DFT results

NaSr2CmTi4O12 in P-42m / r2SCAN shifted to the HSE06 gap / refractive index at 589 nm (across c): 2.35 / refractive index at 589 nm (along c): 2.37
ThS2 in P4/nmm, no. 129 / PET-OMat-S (machine-learned potential) (remark: without LO-TO splitting) / highest zone-center phonon frequency: 331 cm⁻¹
TiCrS4 in C2/m, no. 12 / r2SCAN+SOC / magnetic anisotropy constant: 0.080 MJ/m³ / magnetic anisotropy energy: 0.055 meV per magnetic atom / magnetic anisotropy field: 0.86 T / magnetic hardness parameter: 1.35 / bound on the energy product: 11 kJ/m³ / spin magnetisation: 0.23 T
InTi in Pnma, no. 62 / r²SCAN / mean Bader basin volume (Ti): 14.1 Å³ / mean Bader basin volume (In): 25.0 Å³
Cs4YAc3O8 in R-3m / r²SCAN / energy above hull: 27 meV/atom / cohesive energy: 5.26 eV/atom / density: 6.82 g/cm³ / formation energy with spin-orbit coupling: -2.747 eV/atom
zinc blende InP, O–S complex (O_{P}–S_{P}) / HSE06 (remark: the host may rearrange around O_P–S_P(0)) / transition level above valence band (+2/0): 0.90 eV / transition level below conduction band (+2/0): 0.45 eV
RhMoV in P4/nmm, no. 129 / r²SCAN / absorption of a small sphere in water (400 to 700 nm): 8.0 μm²/μm³ / absorption of a small sphere in water (700 to 1350 nm): 2.7 μm²/μm³
NiBa2C2 in P-3m1, no. 164 / r²SCAN / elastic constant (C11): 70.4 GPa / elastic constant (C12): 35.0 GPa / elastic constant (C13): 19.2 GPa / elastic constant (C33): 294 GPa / elastic constant (C44): 10.1 GPa / elastic constant (C14): -4.2 GPa
KAsH in C2/m, no. 12 / r²SCAN / volume: 23.4 Å³ per atom
Rb2As3 in Fmmm / r2SCAN and r2SCAN+rVV10 / highest polar longitudinal frequency: 277 cm-1
AlF3 in P4/nmm, interstitial Al / r2SCAN with HSE06 band edges / unpaired electrons (charge +3): 0.00 / unpaired electrons (charge +2): 1 / unpaired electrons (charge +1): 0.00 / unpaired electrons (charge 0): 1 / unpaired electrons (charge -1): 0.00
Cu2B2Se3S in C2, no. 5 / r²SCAN / bulk modulus: 103 GPa
Pt6CoV in P4/mmm, no. 123 / r²SCAN / mean Bader charge (V): 1.44 e / mean Bader charge (Co): 0.74 e / mean Bader charge (Pt): -0.36 e
Sn2Ir3La in P6/mmm, no. 191 / r²SCAN / states at the Fermi level per eV per atom of its element (La 5d): 0.46 / states at the Fermi level per eV per atom of its element (La 4f): 0.060 / states at the Fermi level per eV per atom of its element (Ir 5d): 0.42 / states at the Fermi level per eV per atom of its element (Sn 5s): 0.060 / states at the Fermi level per eV per atom of its element (Sn 5p): 0.27
t-SnBaF4, F vacancy (V_{F}), 2c position, (x, y, z) = (0.25, 0.25, 0.81), growth chemical potentials minimizing the defect's E_form / r2SCAN+rVV10 with HSE06 band edges / formation energy with Fermi level at valence band top (charge +1): -2.12 eV / formation energy with Fermi level at valence band top (charge 0): 1.38 eV / formation energy with Fermi level at valence band top (charge -1): 5.60 eV
γ-glycine (C2H5O2N) in P31 / r2SCAN+rVV10 / energy above hull: 89 meV/atom / cohesive energy: 4.40 eV/atom / density: 1.67 g/cm³